DFT results

[r2SCAN+rVV10] CuSeO₃ in P2₁/m: elastic constant (C11) = 54.5 GPa, elastic constant (C12) = 7.6 GPa, elastic constant (C13) = 14.7 GPa, elastic constant (C22) = 50.7 GPa, elastic constant (C23) = 21.6 GPa, elastic constant (C33) = 70.5 GPa
[DFT-r2SCAN] Ca₄Si₂O₇F₂ in P2₁/c: elastic constant (C44) = 50.4 GPa, elastic constant (C55) = 50.5 GPa, elastic constant (C66) = 59.5 GPa, elastic constant (C15) = 5.1 GPa, elastic constant (C25) = -1.2 GPa, elastic constant (C35) = 2.2 GPa
[DFT-r2SCAN] Sn₂BaO₃ in Imma: elastic constant (C44) = 4.6 GPa, elastic constant (C55) = 1.7 GPa, elastic constant (C66) = 25.1 GPa
[DFT-r2SCAN] Nb2Ga in I4/mcm: elastic constant (C11) = 298 GPa, elastic constant (C12) = 119 GPa, elastic constant (C13) = 119 GPa, elastic constant (C33) = 302 GPa, elastic constant (C44) = 139 GPa, elastic constant (C66) = 111 GPa
[DFT-r2SCAN] La2Cu2AsO2S in P4mm: elastic constant (C11) = 164 GPa, elastic constant (C12) = 55.2 GPa, elastic constant (C13) = 57.6 GPa, elastic constant (C33) = 106 GPa, elastic constant (C44) = 42.0 GPa, elastic constant (C66) = 51.8 GPa
[r2SCAN+rVV10] RhSiTe₃ in R3̄: elastic constant (C11) = 129 GPa, elastic constant (C12) = 38.6 GPa, elastic constant (C13) = 17.6 GPa, elastic constant (C33) = 27.0 GPa, elastic constant (C44) = 9.5 GPa, elastic constant (C14) = -0.3 GPa
[DFT-r2SCAN] RhCo₃As₄ in Pm: elastic constant (C44) = 74.5 GPa, elastic constant (C55) = 98.4 GPa, elastic constant (C66) = 96.4 GPa, elastic constant (C15) = -2.2 GPa, elastic constant (C25) = -5.5 GPa, elastic constant (C35) = 5.5 GPa
[DFT-r2SCAN] BiTi₃Te in P2₁/m: elastic constant (C44) = 34.8 GPa, elastic constant (C55) = 26.1 GPa, elastic constant (C66) = 54.2 GPa, elastic constant (C15) = 23.2 GPa, elastic constant (C25) = 11.9 GPa, elastic constant (C35) = 19.4 GPa